First-principles data

BaMg6Cd2 (No. 123) | r2SCAN | permittivity at 633 nm (ε1): -16 | permittivity at 633 nm (ε2): 14